Computed values

Pa(BH4)3 (space group Fm-3c) | r2SCAN | electron band mass: 1.40 m_e